Computed values

Cs3MnZr7Cl20 (R-3c) / r2SCAN+rVV10 / electron occupation of the 5p subshell per cesium atom 6.0 / centre of gravity of the occupied Cs 5p states with respect to the top of the valence band -8.66 eV / electron occupation of the 3d subshell per manganese atom 5.9 / centre of gravity of the occupied Mn 3d states with respect to the top of the valence band -1.27 eV / electron occupation of the 4d subshell per zirconium atom 2.7 / electron occupation of the 3p subshell per chlorine atom 5.4
silica(10-10) [P3221]/Bi2MoO6(120) [Pca21] interface / r2SCAN+rVV10 with HSE06 band edges / valence band step from Bi2MoO6 to SiO2 -1.16 eV / conduction band step from Bi2MoO6 to SiO2 3.66 eV
AsGeTe3 (P-31m), n-type carriers / HSE06 + SOC / Seebeck coefficient S at T = 600 K and doping concentration 1e+18 cm⁻³ -378 uV/K / Seebeck coefficient S at T = 600 K and doping concentration 1e+19 cm⁻³ -225 uV/K / Seebeck coefficient S at T = 600 K and doping concentration 1e+20 cm⁻³ -125 uV/K
O4Pd2Sr (I41/a) / HSE / computed bandgap Eg for a single spin orientation 3.31 eV
SrTeO3·H2O (P21/c), p-type conduction / r2SCAN + SOC (remark: The holes are so heavy that they may hop rather than move in bands, which the calculation assumes) / Seebeck coefficient S at T = 900 K and doping concentration 1e+18 cm⁻³ 798 uV/K / Seebeck coefficient S at T = 900 K and doping concentration 1e+19 cm⁻³ 600 uV/K / Seebeck coefficient S at T = 900 K and doping concentration 1e+20 cm⁻³ 402 uV/K / Seebeck coefficient S at T = 900 K and doping concentration 1e+21 cm⁻³ 204 uV/K
Fe3Mn2O24P6Ti (P1) / r2SCAN+U / energy above the convex hull 27 meV atom⁻¹ / crystallographic density Dx 3.40 g/cm³
aluminum arsenide/zinc selenide heterojunction on a (110) GaAs substrate / HSE06 + SOC / valence band step from ZnSe to AlAs 0.528 eV / computed band gap of AlAs 1.969 eV / computed band gap of ZnSe 2.318 eV; vs measured: the interface of AlAs with ZnSe: valence band offset = 0.2 eV (in size, (001) face, Se-rich interface)
C6H3Cl3 (C2/c), pressure: 1 GPa / HSE06+D3 / average volume per atom 14 Å³ per atom
C6H4CuN2O10 (C2/c) / r2SCAN+rVV10 / electron mass 27° off the ab-plane normal 3.5 m₀ / electron m* (∥ b) 26 m₀ / effective electron mass at 5° to the [10−1] direction 30 m₀
Mn4GaAl5 (C2/m) / r²SCAN / Mn–Ga nearest-neighbor distance 2.54 Å / Mn–Al nearest-neighbor distance 2.57 Å
C12H2AgBr2N4 (P-1) / r2SCAN + SOC (remark: The undoped crystal's own electrons and holes change the coefficient by 10 μV/K or more up to 10¹⁸ per cm³ at 300 K, up to 10²⁰ at 600 K and up to 10²⁰ at 900 K, and the second set's often at heavier doping and lower temperature too. Those values hang on the gap, and on giving electrons and holes the same relaxation time. r2SCAN usually makes a gap too narrow. HSE06 gives these bands a gap of 0.55 eV) / Seebeck coefficient at zero doping and 300 K with 1/τ(E) ∝ DOS(E) -89 uV/K / Seebeck coefficient at zero doping and 600 K with 1/τ(E) ∝ DOS(E) 34 uV/K / Seebeck coefficient at zero doping and 900 K with 1/τ(E) ∝ DOS(E) 70 uV/K
Ge2Sb2Se5 (P-3m1) / HSE06 + SOC / intrinsic electrical conductivity in the a direction divided by the relaxation time at 300 K 5.7 ×10¹⁸ per Ω m s / intrinsic electrical conductivity in the a direction divided by the relaxation time at 600 K 12 ×10¹⁸ per Ω m s / intrinsic electrical conductivity in the a direction divided by the relaxation time at 900 K 18 ×10¹⁸ per Ω m s / σcc/τ at zero doping and T = 300 K 4.2 ×10¹⁸ per Ω m s / σcc/τ at zero doping and T = 600 K 7.6 ×10¹⁸ per Ω m s / σcc/τ at zero doping and T = 900 K 10 ×10¹⁸ per Ω m s
CuHSe (P-1) / r2SCAN+D3(BJ)+SOC / N(E) within ~0.2 eV of EF 0.595 states/eV per atom
P6422 TaSi2(10-11) on Cmcm TiSi2(021) / r2SCAN+rVV10 / ideal work of separation (W_sep) 2.76 J/m2 / minimum interfacial distance 2.21 Å / ΔΦ (TaSi2 relative to TiSi2) -0.33 eV
BaIn3Mg2 (Cmcm) / r²SCAN / formation energy -0.3 eV/atom
TaMo2 (Fd-3m) / HISS (remark: without LO-TO splitting) / highest-frequency Γ mode without LO–TO splitting 378 cm⁻¹
HPSe3Tl (C2/m) / r2SCAN+rVV10 / density of states effective mass for electrons 0.41 m₀ / effective DOS Nc (T = 300 K) 6.5e+18 cm^-3 / energy separation to the next conduction band 0.22 eV / effective mass of holes 0.94 m₀ / DOS effective mass m*_DOS (holes) 1.4 m₀ / hole effective density of states (Nv) at 300 K 3.9e+19 cm^-3
MgO6TiW (P-31c) / r²SCAN / bulk modulus 141 GPa
β-gallia, Cu diffusing interstitially, q=+2, unpaired electrons: 1 / HSE / migration barrier along [0 1 0] 0.29 eV
Ba3Ag2N (C2/c) / r²SCAN / Ba–N nearest-neighbor distance 2.47 Å / smallest silver–silver separation d_min 2.84 Å
SrRh2InSi (P4/nmm) / r²SCAN / average imaginary part of the interband relative permittivity (800–2500 nm) 37
cotunnite hafnium dioxide (Pnma), N substituting for O (NO), 4c lattice site at (0.48, 0.25, 0.84) in reduced coordinates / r2SCAN with HSE06 band edges (remark: further charges may be stable) / (-/0) charge transition level above the VBM 1.84 eV / (-/0) charge transition level below the CBM 3.14 eV
Ca12PdZn6 (Im-3) / r²SCAN / average volume per atom 30 Å³ per atom
AlCuPd2 (Fmmm) / TM / computed E_gap 0.0 eV
Al4Ge2W3 (C2) / r²SCAN / unscreened free-carrier plasma energy ħω_p 2.88 eV / lowest bare plasma energy over all polarisations 2.26 eV / position of the lowest plasmon resonance 20.29 eV / solar absorptance αs (opaque) 54 % / fraction of daylight transmitted by a 10-nm-thick film 27 % / hyperbolic window width 0.00 eV
CaMg2O6W (R3) / HSE / optical dielectric constant 3.64 / index of refraction 1.91 / birefringence δ 0.035 / reflectance R (hν < Eg) 0.098 / electronic polarizability 12.8 Å³ per formula unit
N3NbTh (Cmcm) / r²SCAN / shear modulus G 69.1 GPa / tensile modulus 183 GPa / Poisson ratio (ν) 0.33 / crystallographic density Dx 8.13 g/cm³ / bulk modulus B 171 GPa / universal anisotropy 0.94
BaF6MgNi (P-31c) / r2SCAN+U / energy above the convex hull 28 meV atom⁻¹ / crystallographic density Dx 4.10 g/cm³
Cu2Mg3Pt3 (Immm) / GGA-PBEsol / average volume per atom 15 Å³ per atom
CePr2Rb3S6 (C2/m) / r2SCAN+rVV10 / average electron effective mass 0.68 m₀
Sr3Ag2Ga9 (Immm) / r²SCAN / shear modulus G 38 GPa / tensile modulus 93 GPa
Cu3La2Zn6 (P-62m) / r²SCAN / absorption cross section per unit volume of a small sphere in water from 400 to 700 nm 18 μm²/μm³ / absorption cross section per unit volume of a small sphere in water from 700 to 1350 nm 3.3 μm²/μm³